(001) Zr3Fe2Si3 surface (Cmcm), outermost layer Zr, subsurface Fe and, on the other side, outermost layer ZrSi, subsurface Zr by r2SCAN => mean E_surf 2.19 J m-2, average isotropic surface stress (positive = tensile) 1.1 N/m
MgSe2 (Pnnm) by r2SCAN => calculated energy band gap 1.48 eV
Ba3MgGe2 (Ibam), at 300 K by r2SCAN => cubic-to-harmonic force ratio in percent at classical thermal displacements 21, Γ_4ph as a percentage of Γ_total for heat-carrying phonons 8, coherence contribution to lattice thermal conductivity in percent 10
In8Sn (I4/mmm) by r2SCAN => net spin moment 0.00 Bohr magnetons per atom
CaBeMn3O8 (R-3m) by HSE06 => maximum local magnetic moment 2.72 μB, magnetisation μ0M 0.00 T, energy of the lowest non-ferromagnetic order relative to the ferromagnetic state -2 meV per magnetic atom
Ba2LaInS5 (Cmc2_1) by r2SCAN+rVV10 and r2SCAN (remark: signs depend on the cell's orientation) => piezoelectric stress coefficient e15 0.05 C m⁻², piezoelectric stress coefficient e24 0.35 C m⁻², piezoelectric stress coefficient e31 -0.03 C m⁻², piezoelectric stress coefficient e32 0.25 C m⁻², piezoelectric stress coefficient e33 -0.08 C m⁻²
BaSr2LaIn4 (R-3m) by r2SCAN => mean Bader effective charge QB of Ba 1.07 e, mean Bader effective charge QB of Sr 1.29 e, mean Bader effective charge QB of La 1.25 e, mean Bader effective charge QB of In -1.23 e
Y2NiCu3 (Pmm2) by r2SCAN => interband ε2 at 3 eV 10, interband ε2 at 5 eV 4.6
trigonal Ba5Ta4O15(0001)/orthorhombic LaYO3(110) interface by r2SCAN+rVV10 => work of separation 1.36 J m-2, minimum atom–atom distance between film and substrate 2.46 Å, dipole potential step across the interface -0.30 eV
monoclinic MoO2(10-1)/cubic HfO2(110) interface, coincidence cell 3 by r2SCAN+rVV10 => minimum atom–atom distance between film and substrate 1.89 Å, dipole potential step across the interface 2.56 eV
Ga5As3Se3 (Pmm2), substitutional O on the As site (O_As), site 1c at 0.5 0 0.25 by HSE06 => transition level (+/-) above Ev 0.76 eV, transition level (+/-) below Ec 0.71 eV
Zr6CoPt2 (Amm2) by r2SCAN (remark: metallic, and in good metals electrons carry most of the heat) => bulk-to-shear modulus ratio 4.13, longitudinal speed of sound 4.34 km s⁻¹, transverse sound velocity 1.86 km s⁻¹, average acoustic velocity 2.10 km s⁻¹, Debye temperature θD 231 K, minimum lattice thermal conductivity κ_min 0.61 W m-1 K-1
Au5In2 (C2/m) by r2SCAN => mean Au Bader volume 20.5 Å^3, mean In Bader volume 17.1 Å^3
BaPt2Sb2 (C2/m) by r2SCAN+rVV10 => density of states at the Fermi level with spin-orbit coupling 0.49 per eV per atom
Sc3NS3 (Pnma) by DD-r2SCANH => calculated energy band gap 2.30 eV
Ga4P3Sb (P3m1) by GFN1-xTB (tight binding) => lowest q = 0 optical phonon frequency ν_opt (minus sign if imaginary) 31.70 1/cm
NH4BAsO4F (Cc) by r2SCAN and r2SCAN+rVV10 (remark: signs depend on the cell's orientation) => r31 (ionic) 1.40 pm/V, r42 (ionic) 0.90 pm/V, r33 (ionic) -1.51 pm/V, r53 (ionic) 0.79 pm/V, r21 (ionic) -0.39 pm/V, r62 (ionic) -0.25 pm/V
Ca3As2P (P-62m), conduction electrons by HSE06 with spin–orbit coupling => maximum power factor divided by relaxation time at 300 K with a Seebeck coefficient magnitude of at least 100 μV/K 17 ×10¹⁰ W/(m K² s)
amorphous Si33.33O66.67, Pt interstitial (Pt_i) by HSE06 (remark: this method failed its lab check; a learned potential made the glass; HSE06 spreads holes too much in silica) => CTL standard deviation across sites, (+2/+1), relative to E_VBM 0.19 eV, CTL standard deviation across sites, (+1/0), relative to E_VBM 0.16 eV, CTL standard deviation across sites, (0/-1), relative to E_VBM 0.45 eV
Na2Zn3SnAs4 (Cm) by HSE06 => calculated energy band gap 0.27 eV
SrCe(PO4)2 (C2/m) by HSE06 => calculated smallest direct gap 3.10 eV, calculated band gap including spin-orbit coupling 3.02 eV
SrSnTa2O7 (I-4m2) by r2SCAN => pressure coefficient of the band gap dE_g/dP -85.6 meV/GPa, calculated band gap volume deformation potential 12.1 eV, calculated direct band gap deformation potential ∂Eg,dir/∂ln V 4.92 eV, K 142 GPa
In4AsBi3 (P-43m) by PET-OMat-S (machine-learned potential) (remark: without LO-TO splitting) => highest optical phonon frequency at Γ 170 1/cm
Pt3Sn(111) coating on Ta-terminated tungsten carbide-type TaN(10−11) by r2SCAN+rVV10 (remark: this method failed its lab check) => work of separation 4.52 J m-2, adhesion work (no more than twice the surface energy of the metal) 3.42 J m-2, equilibrium wetting angle θeq 0 deg